Cs2Pt2In [Immm] was studied in r2SCAN+rVV10, where its unit-cell volume (Z = 2) equals 301.1 Å³.
Within LDA, CdAuSb [P4/nmm] is found to have a unit-cell volume of 144.0 Å³ and a number of formula units Z of 2.
Al4N3As [Pmm2] was studied in LDA, where its unit-cell volume (8 atoms) equals 97.77 Å³.
Within r2SCAN+SOC, Be2Pb3S3Se2 [R-3m] is found to have a unit-cell volume (hexagonal axes, 30 atoms) of 638.9 Å³.